{"compound": "Sc2ZrO", "space_group": "Cmmm", "method": "DFT-r2SCAN", "unit cell volume [Å³]": 141.0, "number of formula units Z": 2, "volume per atom [Å³]": 17.62}
{"compound": "Bi3SbP4S4", "space_group": "P1, #1", "method": "r2SCAN+D3(BJ)", "conventional cell volume [Å³]": 318.4, "number of atoms in the cell": 12}